DFT results

RuSbO4 in I41md, tetragonal by HSE06 → optical permittivity ε_opt 5.93, refractive index n 2.44, double refraction 0.165, reflectance R (hν < Eg) 0.175, electronic polarizability 10.0 Å³ per formula unit
Sc2RuIr in P4/mmm by r²SCAN → elastic-constant Debye temperature TD 366.1 K
C14H19NO3 in P21, monoclinic by r2SCAN+rVV10 → calculated VBM–CBM gap 4.8 eV
V3Nb2Cu15S20 in P-42m, tetragonal by r²SCAN → ΔE(VB1–VB2) 0.01 eV
SnTe in Pnma, orthorhombic by HSE06 + spin-orbit coupling → Sa (undoped, 600 K) -442 μV/K, Sa (undoped, 900 K) -362 μV/K, intrinsic b-axis thermopower at 300 K 532 μV/K, intrinsic b-axis thermopower at 600 K 346 μV/K, intrinsic b-axis thermopower at 900 K 278 μV/K
PbSr4O5 in I4, tetragonal by r2SCAN shifted to the HSE06 gap + spin-orbit coupling → refractive index extrapolated to infinite wavelength 2.08, optical permittivity ε_opt 4.34, RI at 589 nm 2.18, double refraction at long wavelengths 0.020, birefringence at a wavelength of 589 nm 0.045, Abbe coefficient 14
V2Pb3O8 in P21/c, monoclinic by r²SCAN → convex hull distance ΔE_hull 0.0 meV atom⁻¹, atomization energy per atom 5.19 eV per atom, crystallographic density Dx 7.01 g/cm^3, spin-orbit-corrected formation energy per atom -1.998 eV per atom [measured: formation enthalpy -567.7 kcal/mol (powder, 298.15 K, from the elements, solution calorimetry)]
stannite HgCu2GeTe4 in I-42m, tetragonal by r²SCAN → formation enthalpy -0.1 eV per atom